Computed values

DFT-PBE gives Ca$_2$MnSbO$_6$ [#14] a mass per unit volume of 4.83 g/cm^3, a decomposition energy ΔE$_d$ (compound minus competing phases) of 30 meV per atom and an E$_{coh}$ of 5.09 eV atom⁻¹.